| Crystal | Space group | Theory | Magnetic moment [μB per formula unit] |
|---|---|---|---|
| rhombohedral Ba₂Hg₃O₇Sr₂ | No. 166 | r²SCAN | 0.00 |